Computed values

| Compound | System | Functional | Total-energy difference E − E_R3m [meV/atom] |
|---|---|---|---|
| moissanite-6H (SiC) | P63mc configuration 2 prior to optimization | Tersoff (force field) | 0.00 |